C$_4$Cl$_3$CoO$_4$Si (space group #146) (uniaxial ε_[11$\bar{2}$0] = +1.5%, ε$_⊥$ = 0) was studied in HSE06+BSE, where its lowest dipole-allowed exciton energy equals 3.077 eV.

ClCsO$_6$Pd (space group #149) was studied in HSE06+BSE, where its lowest dipole-allowed exciton energy equals 2.502 eV.

PdCdF6 (space group R-3) was studied in G0W0+BSE, where its lowest dipole-allowed exciton energy equals 3.952 eV.

CsH$_6$IrSr (space group #216) was studied in HSE06+BSE, where its lowest dipole-allowed exciton energy equals 3.393 eV and its refractive index n at 589 nm with electron-hole interaction equals 2.098.

2H-NiO$_3$Sr was studied in HSE06+BSE, where its lowest dipole-allowed exciton energy equals 2.809 eV.